First-principles data

1. Sc2CuZn in Fm-3m, cubic: DFT-r2SCAN states at the Fermi level 0.69 per eV per atom
2. Cs3K2OsO6 in C2/m, monoclinic: DFT-r2SCAN states at the Fermi level 0.28 per eV per atom
3. Nd5Ni6In11 in Cmmm, orthorhombic: DFT-r2SCAN states at the Fermi level 0.36 per eV per atom
4. Zr5Al2C3 in R-3m, rhombohedral: DFT-r2SCAN states at the Fermi level 0.26 per eV per atom
5. CaNiSi in P21/c: DFT-r2SCAN states at the Fermi level 0.29 per eV per atom
6. Ni15Al4Ge in P4/mmm: DFT-r2SCAN states at the Fermi level 0.57 per eV per atom
7. LaIr2GaGe in P4/nmm: DFT-r2SCAN states at the Fermi level 0.58 per eV per atom
8. ZrPdGa in Pnma, orthorhombic: DFT-r2SCAN states at the Fermi level 0.40 per eV per atom
9. Y4Mg3Pt2 in P2/m, monoclinic: DFT-r2SCAN states at the Fermi level 0.69 per eV per atom
10. LuNi4Cd in F-43m: DFT-r2SCAN states at the Fermi level 0.67 per eV per atom
11. Nb2RhSe6 in C2/m, monoclinic: r²SCAN+rVV10 states at the Fermi level 0.30 per eV per atom
12. La2PN4 in Pnma, orthorhombic: DFT-r2SCAN states at the Fermi level 0.42 per eV per atom
13. Ag2Zn3Al7 in P2/m: DFT-r2SCAN states at the Fermi level 0.31 per eV per atom
14. Hf2ZrAlN in Cmcm, orthorhombic: DFT-r2SCAN states at the Fermi level 0.47 per eV per atom
15. Mg3PtSn in C2/m, monoclinic: DFT-r2SCAN states at the Fermi level 0.32 per eV per atom
16. AlB2-type U2Ti: DFT-r2SCAN states at the Fermi level 1.39 per eV per atom
17. SrPdCuGa in R3m, rhombohedral: DFT-r2SCAN states at the Fermi level 0.45 per eV per atom
18. La2PtAu in Amm2, orthorhombic: DFT-r2SCAN states at the Fermi level 0.82 per eV per atom
19. Sr2TaPt7P3 in I-4m2: DFT-r2SCAN states at the Fermi level 0.47 per eV per atom
20. Os in P63/mmc, hexagonal: DFT-r2SCAN states at the Fermi level 0.58 per eV per atom
21. MoPt2-type WPt2: DFT-r2SCAN states at the Fermi level 0.55 per eV per atom
22. MgAg4Au4 in I4/mmm, tetragonal: DFT-r2SCAN states at the Fermi level 0.28 per eV per atom
23. Sc2MgAg in Fm-3m, cubic: DFT-r2SCAN states at the Fermi level 0.82 per eV per atom
24. Ba3Pd2Sb3 in Cmcm, orthorhombic: r²SCAN+rVV10 states at the Fermi level 0.22 per eV per atom
25. CaPtP2 in P2/m, monoclinic: DFT-r2SCAN states at the Fermi level 0.081 per eV per atom
26. CaPt2Sn2 in P21/m, monoclinic: DFT-r2SCAN states at the Fermi level 0.39 per eV per atom
27. U2Pd2In in P4/mbm: DFT-r2SCAN states at the Fermi level 0.97 per eV per atom
28. Mg3AgAu2 in P-3m1, trigonal: DFT-r2SCAN states at the Fermi level 0.26 per eV per atom
29. ZrNi6Al in P4/mmm, tetragonal: DFT-r2SCAN states at the Fermi level 0.51 per eV per atom
30. Nb2VGe2 in P4/mbm, tetragonal: DFT-r2SCAN states at the Fermi level 0.41 per eV per atom
31. Ba2RhPd in P21/m, monoclinic: DFT-r2SCAN states at the Fermi level 0.62 per eV per atom
32. VMoAs4 in Cm, monoclinic: DFT-r2SCAN states at the Fermi level 0.27 per eV per atom